Calculations on Nb2Si6V (space group C222, No. 21) with DFT (r2SCAN) yield a volume of the conventional unit cell of 250.8 Å³ and a number of atoms in the cell of 18. Calculations on elemental selenium (Se) (space group Pbam, No. 55) with DFT (PBEsol) yield a volume of the conventional unit cell of 88.50 Å³ and a number of atoms in the cell of 4. With r2SCAN+rVV10, we obtain for dichromium carbide (Cr2C) (space group I4/mcm, No. 140) a unit cell volume (12 atoms) of 105.7 Å³. With r2SCAN+rVV10, we obtain for La4Ir2I (space group R-3m) a cell volume (hexagonal axes) of 688.4 Å³, a number of formula units Z of 3 and a volume per atom of 32.78 Å³. With WC, we obtain for Cs4FHI2 (space group Cmmm, No. 65) a unit cell volume (Z = 2) of 628.7 Å³. Calculations on Mg2NiZr (space group P4mm, No. 99) with DFT (r2SCAN) yield a cell volume V (Z = 1) of 75.56 Å³. With DFT (r2SCAN), we obtain for Ta4W3Ir (space group Pmmm) a unit cell volume of 132.9 Å³, a number of formula units Z of 1 and a volume per atom of 16.61 Å³. With DFT (PBEsol), we obtain for FeNi (space group Imma, No. 74) a unit cell volume (16 atoms) of 172.7 Å³. With DFT (PBEsol), we obtain for Au2TaZr2 (space group I4/mmm, No. 139) a unit-cell volume (10 atoms) of 188.9 Å³. Calculations on Fe4Ge (space group P-1) with DFT (r2SCAN) yield a unit-cell volume (10 atoms) of 121.2 Å³. Calculations on C6H10N4O (space group P-1, No. 2) with r2SCAN+D3(BJ) yield a unit cell volume (Z = 2) of 413.4 Å³. Calculations on CsRb2HgF5 (space group I4/mcm) with DFT (r2SCAN) yield a volume of the conventional unit cell of 768.2 Å³ and a number of formula units Z of 4.